Calculated properties

In the lab, Rb2CO3 (P21/c) shows a formation enthalpy of -1136 kJ/mol (298 K).
Task: estimate the vdW-DF2 result for dirubidium carbonate (space group P2_1/c, #14).
Answer: heat of formation -1.9 eV atom⁻¹

Q: What does PBEsol give for intermetallic ZrHfCu (space group P4/nmm, #129)?
A: The average volume per atom is 18 Å³/atom.

Q: What does r²SCAN give for intermetallic HfMoNi6 (space group P-6m2, #187)?
A: The K0 is 225 GPa.

Task: estimate the r²SCAN result for intermetallic ZnGa3 (space group P4/mmm, #123).
Answer: ρλ product along the least favorable axis 6.41 ×10⁻¹⁶ Ω m²